Crystal, Symmetry, Theory, Result
MgBi2F12 (magnesium bismuth fluoride), "P-1, no. 2", LDA, cell volume (15 atoms) 184.4 Å³; volume per atom 12.29 Å³
cubic perovskite BaSiO3, "Pm-3m, no. 221", r2SCAN, unit cell volume (5 atoms) 54.45 Å³
Na-Ga compound Na5Ga2, "R-3m, no. 166", HSE06, "cell volume (hexagonal axes, Z = 3) 549.9 Å³; volume per atom 26.19 Å³"
Ti-Ni-Al compound Ti5Ni6Al, "Immm, no. 71", r2SCAN, volume of the conventional unit cell 313.0 Å³; number of formula units Z 2
EuRhAl4Ge2 (europium rhodium aluminum germanide), "P4/mmm, no. 123", MACE-MPA-0 (machine-learned potential), volume of the unit cell (8 atoms) 151.1 Å³
FeSi2 (iron silicide), "Fm-3m, no. 225", PBEsol, unit cell volume 152.1 Å³; number of formula units Z 4; volume per atom 12.68 Å³
BaCdS2O8, "R-3, no. 148", r2SCAN+D4, unit cell volume (hexagonal axes) 480.9 Å³; number of formula units Z 3; volume per atom 13.36 Å³
Ca-Pt compound Ca3Pt2, "R-3, no. 148", r2SCAN, unit cell volume (hexagonal axes) 1125 Å³; number of formula units Z 9
LaPbSbO6, "P312, no. 149", PBEsol, cell volume V 133.3 Å³; number of formula units Z 1
Ni-Cu-Al compound NiCu2Al2, "Cm, no. 8", EAM (force field), cell volume (Z = 2) 139.1 Å³
ZnInAlSe4, I-4, r2SCAN+rVV10, cell volume V (Z = 2) 356.4 Å³
Nb-V-Ru-Zn compound Nb2VRu6Zn3, "Immm, no. 71", PBEsol, unit cell volume (Z = 2) 333.0 Å³
Li7Ag5S6 (lithium silver sulfide), "C2, no. 5", r2SCAN+rVV10, cell volume V 622.8 Å³; number of formula units Z 2
Fe2SiO4, Imm2, r2SCAN, volume of the conventional unit cell (28 atoms) 274.1 Å³
Zr4MoN4 (zirconium molybdenum nitride), "I4/m, no. 87", PBEsol, unit cell volume 224.3 Å³; number of atoms in the cell 18
Ag2HgGeSe4, "I-42m, no. 121", r2SCAN, volume of the unit cell (Z = 2) 425.6 Å³
La-Pt-Al compound LaPtAl4, "Cmcm, no. 63", r2SCAN, unit cell volume 469.4 Å³; number of formula units Z 4
V-Mo compound V5Mo2, "R-3m, no. 166", PET-OMat-S (machine-learned potential), "unit cell volume (hexagonal axes, 21 atoms) 295.2 Å³; volume per atom 14.06 Å³"
Rb3Mg3CH3Br8, Pnma, r2SCAN+rVV10, conventional cell volume 1770 Å³; number of formula units Z 4; volume per atom 24.58 Å³
2H-GaS, -, PBE+D3(BJ), volume of the conventional unit cell (Z = 4) 174.3 Å³
Bi2OSe2, "P4/nmm, no. 129", r2SCAN+D4, volume of the unit cell 239.7 Å³; number of formula units Z 2
Th-Ir-Al compound ThIrAl, "P-62m, no. 189", r2SCAN, cell volume 185.8 Å³; number of formula units Z 3; volume per atom 20.65 Å³
CuAlCl4 (copper aluminum chloride), "I-4, no. 82", r2SCAN+rVV10, cell volume (12 atoms) 279.8 Å³
Hf6P3SeS5, "Cm, no. 8", rev-vdW-DF2, unit cell volume (30 atoms) 614.5 Å³; volume per atom 20.48 Å³
Sr-Ni compound SrNi3, "P63/mmc, no. 194", r2SCAN, cell volume (8 atoms) 144.2 Å³
LaNiGe (lanthanum nickel germanide), "Pnma, no. 62", r2SCAN, cell volume V (12 atoms) 233.9 Å³
Ga5P4As, R3m, SevenNet-l3i5+D3(BJ) (machine-learned potential), unit cell volume (hexagonal axes) 617.9 Å³; number of formula units Z 3
Mg2Zn2SSe3, "P3m1, no. 156", PBEsol, unit cell volume 186.7 Å³; number of formula units Z 1
LaRhGe, I41md, r2SCAN, cell volume V (Z = 4) 271.6 Å³
MgCu2GeSe4, I-4, LDA, unit cell volume (16 atoms) 347.0 Å³; volume per atom 21.69 Å³
Au2Cu2In3Sn, Pmm2, PET-OMat-S (machine-learned potential), cell volume 162.5 Å³; number of atoms in the cell 8
zinc-blende GaAs, "F-43m, no. 216", SCAN, cell volume (Z = 4) 182.5 Å³